Task: estimate the hybrid DFT (HSE06) result for C on O's site next to Y on Hf's site in monoclinic HfO2 (space group P21/c).
Answer: binding energy (positive if they attract) (Fermi level at mid-gap) 1.08 eV, binding energy (positive if they attract) (Fermi level at the conduction band's bottom) -0.92 eV and binding energy (positive if they attract) (between neutral defects) 3.20 eV

Q: What does hybrid DFT (HSE06) give for Ge on Al's site next to Ge on Al's site in wurtzite AlN (space group P63mc) (remark: the host may rearrange around Ge_Al–Ge_Al(-2))?
A: The binding energy (positive if they attract) (Ge_Al(-1) + Ge_Al(-1) → Ge_Al–Ge_Al(-2)) is 0.09 eV.

Q: What does hybrid DFT (HSE06) give for a nearest-neighbor H<sub>i</sub>–Mg<sub>Al</sub> pair in theta-Al<sub>2</sub>O<sub>3</sub>?
A: The binding energy (positive if they attract) (Mg_Al(0) + H_i(+1) → Mg_Al–H_i(+1)) is 0.45 eV, the binding energy (positive if they attract) (Mg_Al(-1) + H_i(+1) → Mg_Al–H_i(0)) is 0.86 eV and the binding energy (positive if they attract) (Mg_Al(-1) + H_i(-1) → Mg_Al–H_i(-2)) is -0.41 eV.

Task: estimate the hybrid DFT (HSE06) result for a nearest-neighbor N<sub>O</sub>–F<sub>O</sub> pair in argutite (GeO<sub>2</sub>) (remark: F_O–N_O(+6) may not be converged; the host may rearrange around F_O–N_O(+6); N_O(+5) can rearrange into a lower defect; N_O(+5) may not be converged; the host may rearrange around N_O(+5)).
Answer: binding energy (positive if they attract) (Fermi level at the valence band's top) -1.08 eV

Q: What does DFT (r2SCAN) give for W on In's site next to Zn on Ga's site in InGaZnO4 (space group P2/m) (an ordered alloy)?
A: The binding energy (positive if they attract) (W_In(+2) + Zn_Ga(-1) → W_In–Zn_Ga(+1)) is 0.62 eV and the binding energy (positive if they attract) (W_In(+1) + Zn_Ga(-1) → W_In–Zn_Ga(0)) is 0.32 eV.

Q: What does hybrid DFT (HSE06) give for a nearest-neighbor Sb<sub>Ge</sub>–In<sub>Ge</sub> pair in Ge?
A: The binding energy (positive if they attract) (In_Ge(-1) + Sb_Ge(+1) → In_Ge–Sb_Ge(0)) is 0.43 eV.

Q: What does hybrid DFT (HSE06) give for P on Si's site next to interstitial F in α-quartz SiO2 (space group P3221) (remark: F_i(+1) can rearrange into a lower defect; F_i can rearrange into a lower defect)?
A: The binding energy (positive if they attract) (Fermi level at the valence band's top) is -0.85 eV.

Q: What does DFT (r2SCAN) give for a nearest-neighbor V<sub>W</sub>–P<sub>Se</sub> pair in 2H-WSe<sub>2</sub> (remark: P_Se–v_W can rearrange into a lower defect)?
A: The binding energy (positive if they attract) (P_Se(-1) + v_W(0) → P_Se–v_W(-1)) is 0.37 eV and the binding energy (positive if they attract) (P_Se(-1) + v_W(-1) → P_Se–v_W(-2)) is -0.11 eV.

Task: estimate the PBE0 result for a nearest-neighbor Al<sub>Si</sub>–Al<sub>Si</sub> pair in beta-Si<sub>3</sub>N<sub>4</sub>.
Answer: binding energy (positive if they attract) (Al_Si(0) + Al_Si(0) → Al_Si–Al_Si(0)) 0.21 eV, binding energy (positive if they attract) (Al_Si(-1) + Al_Si(0) → Al_Si–Al_Si(-1)) 0.27 eV and binding energy (positive if they attract) (Al_Si(-1) + Al_Si(-1) → Al_Si–Al_Si(-2)) -0.74 eV

Q: What does hybrid DFT (HSE06) give for a nearest-neighbor H<sub>i</sub>–N<sub>O</sub> pair in HfSiO<sub>4</sub> (space group I4<sub>1</sub>/amd)?
A: The binding energy (positive if they attract) (Fermi level at mid-gap) is 2.10 eV and the binding energy (positive if they attract) (between neutral defects) is 5.60 eV.

Q: What does PBE0 give for a nearest-neighbor V<sub>O</sub>–Al<sub>Si</sub> pair in ZrSiO<sub>4</sub> (space group I4<sub>1</sub>/amd)?
A: The binding energy (positive if they attract) (Al_Si(0) + v_O(+2) → Al_Si–v_O(+2)) is 1.05 eV, the binding energy (positive if they attract) (Al_Si(-1) + v_O(+2) → Al_Si–v_O(+1)) is 1.07 eV, the binding energy (positive if they attract) (Al_Si(-1) + v_O(+1) → Al_Si–v_O(0)) is 0.84 eV, the binding energy (positive if they attract) (Al_Si(-1) + v_O(0) → Al_Si–v_O(-1)) is -0.18 eV and the binding energy (positive if they attract) (Al_Si(-1) + v_O(-1) → Al_Si–v_O(-2)) is -0.57 eV.

Task: estimate the DFT (r2SCAN) result for a nearest-neighbor H<sub>i</sub>–H<sub>i</sub> pair in diamond (C).
Answer: binding energy (positive if they attract) (H_i(0) + H_i(0) → H_i–H_i(0)) 2.27 eV

Q: What does hybrid DFT (HSE06) give for a nearest-neighbor N<sub>B</sub>–B<sub>N</sub> pair in hexagonal BN (remark: the host may rearrange around N_B(-1))?
A: The binding energy (positive if they attract) (Fermi level at the conduction band's bottom) is 8.42 eV.

Q: What does hybrid DFT (HSE06) give for Al on Y's site next to Ca on Y's site in cubic Y2O3 (space group Ia-3) (remark: the host may rearrange around Al_Y–Ca_Y(+1); the host may rearrange around Ca_Y(+1))?
A: The binding energy (positive if they attract) (Fermi level at the host's own trapped hole's level) is 0.11 eV.

Q: What does hybrid DFT (HSE06) give for a nearest-neighbor Si<sub>As</sub>–C<sub>As</sub> pair in c-BAs?
A: The binding energy (positive if they attract) (C_As(-1) + Si_As(-1) → C_As–Si_As(-2)) is -0.50 eV.

Task: estimate the hybrid DFT (HSE06) result for a nearest-neighbor Sr<sub>Zr</sub>–C<sub>O</sub> pair in monoclinic ZrO<sub>2</sub> (space group P2<sub>1</sub>/c).
Answer: binding energy (positive if they attract) (Fermi level at the conduction band's bottom) -1.45 eV

Task: estimate the DFT (r2SCAN) result for a nearest-neighbor Sc<sub>Mg</sub>–B<sub>Mg</sub> pair in magnesium oxide (MgO).
Answer: binding energy (positive if they attract) (B_Mg(+1) + Sc_Mg(+1) → B_Mg–Sc_Mg(+2)) 0.12 eV, binding energy (positive if they attract) (B_Mg(0) + Sc_Mg(+1) → B_Mg–Sc_Mg(+1)) 0.46 eV, binding energy (positive if they attract) (B_Mg(-1) + Sc_Mg(+1) → B_Mg–Sc_Mg(0)) 0.87 eV and binding energy (positive if they attract) (B_Mg(-1) + Sc_Mg(0) → B_Mg–Sc_Mg(-1)) 1.49 eV

Q: What does hybrid DFT (HSE06) give for a nearest-neighbor Mg<sub>Ti</sub>–Mg<sub>Ti</sub> pair in rutile TiO<sub>2</sub> (remark: sensitive to the host's soft mode; the host may rearrange around Mg_Ti–Mg_Ti(0))?
A: The binding energy (positive if they attract) (Fermi level at the host's own trapped hole's level) is 0.93 eV and the binding energy (positive if they attract) (between neutral defects) is 0.93 eV.

Q: What does hybrid DFT (HSE06) give for a nearest-neighbor V<sub>Sc</sub>–Si<sub>Sc</sub> pair in bixbyite Sc<sub>2</sub>O<sub>3</sub>?
A: The binding energy (positive if they attract) (Fermi level at mid-gap) is 1.03 eV, the binding energy (positive if they attract) (Fermi level at the conduction band's bottom) is -0.09 eV and the binding energy (positive if they attract) (between neutral defects) is 4.57 eV.

Q: What does DFT (r2SCAN) give for B on Si's site next to P on Si's site in 3C-SiC (space group F-43m)?
A: The binding energy (positive if they attract) (B_Si(-1) + P_Si(+1) → B_Si–P_Si(0)) is 0.51 eV.

Task: estimate the PBE0 result for a nearest-neighbor V<sub>Be</sub>–V<sub>Be</sub> pair in bromellite (BeO) (remark: v_Be–v_Be(-4) may not be converged; v_Be–v_Be can rearrange into a lower defect).
Answer: binding energy (positive if they attract) (v_Be(-2) + v_Be(-2) → v_Be–v_Be(-4)) -2.27 eV

Task: estimate the hybrid DFT (HSE06) result for a nearest-neighbor V<sub>O</sub>–W<sub>Hf</sub> pair in hafnium zirconium oxide (HfZrO<sub>4</sub>) (space group Pc) (an ordered alloy) (remark: some electrons of W_Hf–v_O(-4) may be the host's own; some electrons of W_Hf(-3) may be the host's own).
Answer: binding energy (positive if they attract) (W_Hf(-3) + v_O(-1) → W_Hf–v_O(-4)) 1.54 eV

Task: estimate the hybrid DFT (HSE06) result for a nearest-neighbor H<sub>i</sub>–V<sub>Ga</sub> pair in monoclinic Ga<sub>2</sub>O<sub>3</sub> (remark: v_Ga–H_i can rearrange into a lower defect; v_Ga can rearrange into a lower defect).
Answer: binding energy (positive if they attract) (Fermi level at the conduction band's bottom) 2.30 eV and binding energy (positive if they attract) (between neutral defects) 4.12 eV

Task: estimate the hybrid DFT (HSE06) result for a nearest-neighbor H<sub>i</sub>–F<sub>i</sub> pair in zinc-blende SiGe (an ordered alloy) (remark: F_i can rearrange into a lower defect).
Answer: binding energy (positive if they attract) (Fermi level at mid-gap) 1.10 eV, binding energy (positive if they attract) (Fermi level at the conduction band's bottom) 0.01 eV and binding energy (positive if they attract) (between neutral defects) 2.01 eV

Task: estimate the hybrid DFT (HSE06) result for a nearest-neighbor Si<sub>Ga</sub>–As<sub>Ga</sub> pair in gallium arsenide (GaAs).
Answer: binding energy (positive if they attract) (As_Ga(+2) + Si_Ga(+1) → As_Ga–Si_Ga(+3)) -0.56 eV, binding energy (positive if they attract) (As_Ga(+1) + Si_Ga(+1) → As_Ga–Si_Ga(+2)) -0.23 eV and binding energy (positive if they attract) (As_Ga(0) + Si_Ga(+1) → As_Ga–Si_Ga(+1)) 0.12 eV

Task: estimate the DFT (r2SCAN) result for N on P's site next to Si on Ga's site in zinc-blende GaP (space group F-43m).
Answer: binding energy (positive if they attract) (N_P(0) + Si_Ga(+1) → N_P–Si_Ga(+1)) -0.05 eV

Task: estimate the DFT (r2SCAN) result for Ca on Ga's site next to interstitial Ga in wurtzite GaN (space group P63mc).
Answer: binding energy (positive if they attract) (Ca_Ga(-1) + Ga_i(+3) → Ca_Ga–Ga_i(+2)) 3.07 eV and binding energy (positive if they attract) (Ca_Ga(-1) + Ga_i(+1) → Ca_Ga–Ga_i(0)) 0.99 eV

Q: What does DFT (r2SCAN) give for a nearest-neighbor In<sub>Zn</sub>–Ga<sub>Zn</sub> pair in zinc oxide (ZnO)?
A: The binding energy (positive if they attract) (Ga_Zn(+1) + In_Zn(+1) → Ga_Zn–In_Zn(+2)) is -0.47 eV.